Calculations on a-Se-Ga-In (13 at.% Ga and 8 at.% In, balance Se) with r²SCAN+rVV10 (remark: a learned potential made the glass) yield a material density of 4.654 g/cm³, a Young modulus of 20.026 GPa, a mean coordination of 2.713, a mean bond distance of 2.480 angstrom and a formation energy relative to the pure elements of -0.250 eV per atom.

Calculations on RbLiWO4 (space group I-4) with MACE-MPA-0 (machine-learned potential) yield a G_Hill of 13.12 GPa, a Hill Young's modulus E_H of 34.56 GPa, a single-crystal elastic constant C11 of 55.41 GPa, a single-crystal elastic constant C12 of 21.85 GPa, a single-crystal elastic constant C13 of 25.72 GPa and a single-crystal elastic constant C33 of 33.67 GPa.